First-principles data

C9N3Cl3 [C2] by r2SCAN+D4 -> unit cell volume 558.3 Å³, number of atoms in the cell 30
Cs₃FeSe₃ [P1̄] by r2SCAN+rVV10 -> unit cell volume 517.7 Å³, number of atoms in the cell 14, volume per atom 36.98 Å³